First-principles data

Calculations on PrCo2Ge2 (space group I4/mmm) with r2SCAN meta-GGA yield an absorption cross section per unit volume of a small sphere in water from 400 to 700 nm of 16 μm²/μm³ and an absorption cross section per unit volume of a small sphere in water from 700 to 1350 nm of 7.8 μm²/μm³.